compound	symmetry	method	result
Ba3ScAlO6	I4mm	GGA-PBEsol	volume of the unit cell 341.0 Å³; number of formula units Z 2
ZrRuGa	P-62m	GGA-PBEsol	unit cell volume (9 atoms) 145.1 Å³
C8H12Se4	P-1	PET-OMAD-S+D3(BJ) (machine-learned potential)	unit cell volume 252.9 Å³; number of atoms in the cell 24
Mg5STe4	I-4m2	GGA-PBEsol	volume of the conventional unit cell 616.6 Å³; number of atoms in the cell 20; volume per atom 30.83 Å³